Calculated properties

According to DFT (LDA), BaCrF6 (R-3m) (spins alternating (10-11) planes) (remark: doubtful: it includes the strain energy of another functional's geometry) has an energy relative to the ferromagnetic start of 8.78 meV per Cr atom.